DFT results

According to HSE06, Si vacancy in 4H-SiC (P63mc) (remark: v_Si can rearrange into a lower defect) has a M_tot (q = -1) of 3 μ_B, a M_tot (q = -2) of 2 μ_B and a M_tot (q = -3) of 1 μ_B. At the HSE06 level, a nearest-neighbor Bi_{Si}–N_{i} pair in diamond cubic elemental silicon shows a M_tot (q = +2) of 0 μ_B, a M_tot (q = +1) of 1 μ_B and a M_tot (q = 0) of 0 μ_B. At the HSE06 level, a nearest-neighbor Sn_{Ga}–Sn_{In} pair in monoclinic InGaZnO4 (indium gallium zinc oxide) (P2/m, #10) (an ordered alloy) shows a M_tot (q = +2) of 0 μ_B. According to HSE06, Ta on Hf's site next to Y on Hf's site in monoclinic HfO2 (P21/c) has a M_tot (q = +1) of 1 μ_B, a M_tot (q = 0) of 0 μ_B, a M_tot (q = -1) of 1 μ_B and a M_tot (q = -2) of 2 μ_B. At the HSE06 level, B on Ga's site next to interstitial F in wurtzite GaN (P63mc) (remark: B_Ga–F_i can rearrange into a lower defect) shows a M_tot (q = 0) of 1 μ_B and a M_tot (q = -1) of 0 μ_B. At the HSE06 level, a nearest-neighbor Hf_{Ge}–N_{O} pair in α-quartz germanium oxide (P3121, #152) shows a M_tot (q = +1) of 2 μ_B, a M_tot (q = 0) of 1 μ_B and a M_tot (q = -1) of 0 μ_B.